First-principles data

We ran DFT (r2SCAN) on Zn11Yb (I41/amd) (remark: metallic, and in good metals electrons carry most of the heat) and found that its B/G ratio is 1.65, its longitudinal acoustic velocity is 4.47 km s⁻¹, its transverse acoustic velocity is 2.59 km s⁻¹, its average sound velocity is 2.88 km s⁻¹, its T_Debye is 345 K and its minimum lattice thermal conductivity is 0.87 W/(m·K).
We ran HSE03 on GaNiPt2 (I4/mmm) and found that its net magnetic moment μ is 0.37 μB/atom.
When Fe2SBr2 (Cmcm) is calculated with r2SCAN+rVV10, the net magnetic moment μ is 0.00 μB/atom.
When TaY3Se7 (Cmcm) is calculated with MACE-MPA-0 (machine-learned potential), the volume is 26.4 Å3/atom.
When NbN (P-62m) is calculated with DFT (r2SCAN), the theoretical band gap E_g is 0.00 eV. When NbN (δ, cubic, Fm-3m) is measured, the band gap is 0 eV (a metal, no gap).
When NiPdSi (P4/nmm) is calculated with DFT (PBEsol), the mean density of states in a window of roughly ±0.2 eV centred on E_F is 0.136 states/eV per atom, the G_Hill is 77.49 GPa, the VRH-averaged elastic modulus E is 206.9 GPa, the single-crystal elastic constant C11 is 263.0 GPa, the single-crystal elastic constant C12 is 187.2 GPa and the single-crystal elastic constant C13 is 154.8 GPa.
When C14H15ClN2 (P21) is calculated with r2SCAN+rVV10, the electron DOS mass m_de is 13 m_0, the effective density of states in the conduction band at room temperature is 1.2e+21 cm⁻³, the E_CB2 − E_CB1 is 0.00 eV, the effective mass of holes is 8.1 m_0, the valence band DOS mass is 6.0 m_0 and the VB effective density of states at room temperature is 3.7e+20 cm⁻³.
We ran DFT (r2SCAN) on α-VNaO2 and found that its B_0 is 128 GPa.
We ran DFT (r2SCAN) on the 119Sn Mössbauer spectrum of Fe2Sn(PO4)3 (R-3c) and found that its δ(Sn) relative to CaSnO3 or SnO2 is 2.37 mm/s, its Sn Mössbauer ΔE_Q is 0.71 mm/s, its main component V_zz of the EFG tensor at Sn is -8.52 ×10²¹ V/m² and its η of the EFG at Sn is 0.00.
When Fr5Sb2Br12 (C2/m) is calculated with r2SCAN+rVV10, the main component V_zz of the EFG tensor at Sb is -1.14 ×10²¹ V/m², the η of the EFG at Sb is 0.15, the absolute value of the nuclear quadrupole coupling constant of antimony is 15.0 MHz and the Sb NQR frequency ν_NQR (highest line) is 4.47 MHz.
When a CoRh2Se6(110) slab (C2/m) (7.2-Å-thick slab) is calculated with DFT (PBEsol), the electron work function is 5.24 eV.
When NiPbCs2Cl6 (Fm-3m) is calculated with r2SCAN+U+rVV10, the distance to the convex hull is 21 meV per atom, the ρ_calc is 4.30 g/cc and the formation energy with SOC is -1.638 eV/atom.
When a Mn substitutional on Ga (MnGa) in chalcopyrite GaInP2 is calculated with r2SCAN with HSE06 band edges (remark: further charges may be stable), the number of unpaired electrons in the 0 charge state is 4 and the number of unpaired electrons in the -1 charge state is 5.
When nickel stannate (NiSnO3) (R3c) (calculated at 600 K) is calculated with r2SCAN+U, the frequency below which phonons contribute 50% of κ_L in 100 nm grains is 97 cm^-1 and the frequency below which phonons contribute 90% of κ_L in 100 nm grains is 240 cm^-1.
When Bi2Pt7CaP2 (I4/mmm) is calculated with DFT (r2SCAN), the formation energy per atom is -0.58 eV/atom.
We ran DFT (r2SCAN) on BaSnO2 (P21/c) and found that its average self-force constant of Ba is 77 N/m, its average self-force constant of Sn is 243 N/m and its average self-force constant of O is 123 N/m.
When Y2S2Se (Immm) (+6.75% shear strain between [010] and [100]) is calculated with evGW0@r2SCAN, the theoretical E_g (direct) is 3.517 eV.
When barium carbide (BaC2) (C2/c) is calculated with DFT (r2SCAN), the volume is 23.4 Å3/atom.
We ran r2SCAN+rVV10 on a film of Pb(111) [Fm-3m] on Ru(0001) [P63/mmc] and found that its work of separation (WoS) is 2.57 J/m², its shortest interfacial contact distance is 2.71 angstrom and its Φ(Pb) − Φ(Ru) is -1.44 eV.
We ran DFT (r2SCAN) on Al2Cu2PdNiZr2 (P-4m2) and found that its formation energy per atom is -0.57 eV/atom.
We ran DFT (r2SCAN) on amorphous Fe67Y18B15 (remark: a learned potential made the glass) and found that its volumetric mass density is 6.357 g/cc and its formation energy is 0.060 eV/atom.
When Zn3RuLa2 (R-3m) is calculated with DFT (r2SCAN), the mean La Bader volume is 21.7 Å3, the mean Ru Bader volume is 22.4 Å3 and the mean Zn Bader volume is 17.6 Å3.
We ran LAK on W2Mo4RuIr (Pmmm) and found that its mean density of states in a window of roughly ±0.2 eV centred on E_F is 0.954 states/eV per atom.
When the (001) facet of zirconium tungstate (ZrW2O8) (P-1) is calculated with r2SCAN+rVV10, the surface ionization potential (semilocal DFT) is 9.02 eV and the surface semi-local DFT electron affinity (EA) is 7.38 eV.